Compound & Symmetry & Method & Result \\
\hline
LaNi3Ga2 & P6/mmm & DFT-r2SCAN & shear modulus 48.2 GPa; Young's modulus 128 GPa; Poisson ratio 0.33; density 8.10 g/cm³; hydrostatic bulk modulus 124 GPa; universal anisotropy index 0.03 \\
Co6Ga5Al & Cmmm & DFT-r2SCAN & shear modulus 95.5 GPa; Young's modulus 244 GPa; Poisson ratio 0.28; density 8.71 g/cm³; hydrostatic bulk modulus 183 GPa; universal anisotropy index 0.85 \\
MnGa2 & P4/mmm & DFT-r2SCAN & shear modulus 63 GPa; Young's modulus 151 GPa \\
CaIrIn6 & P4/mmm & DFT-r2SCAN & shear modulus 22.9 GPa; Young's modulus 61.2 GPa; Poisson ratio 0.33; density 7.61 g/cm³; hydrostatic bulk modulus 61.7 GPa; universal anisotropy index 0.06 \\
Ba9Nb10O30 & P-1 & DFT-r2SCAN & shear modulus 104 GPa; Young's modulus 263 GPa; Poisson ratio 0.27; density 6.46 g/cm³; hydrostatic bulk modulus 188 GPa; universal anisotropy index 0.13 \\
PdPtB & Pmn21 & DFT-r2SCAN & shear modulus 51.9 GPa; Young's modulus 144 GPa; Poisson ratio 0.38; density 13.4 g/cm³; hydrostatic bulk modulus 204 GPa; universal anisotropy index 1.7 \\
La2AgGa & P4/mmm & DFT-r2SCAN & shear modulus 18.9 GPa; Young's modulus 50.8 GPa; Poisson ratio 0.34; density 6.88 g/cm³; hydrostatic bulk modulus 53.7 GPa; universal anisotropy index 0.96 \\
BaAlON & Cmce & r2SCAN+rVV10 & shear modulus 34 GPa; Young's modulus 90 GPa \\